Computed values

- AgMnS₄Zn₂ (space group #121): r2SCAN calculated bandgap energy 0.00 eV
- Na₂NiSSe (space group #36): r2SCAN shifted to the HSE06 gap calculated excess of the optical onset over the energy gap 0.52 eV, threshold energy for direct absorption of 10 per micrometer 2.91 eV, direct absorption coefficient at 589 nm 0.00 per μm, photovoltaic efficiency limit of a 0.5 μm film from direct optical transitions 7.1 %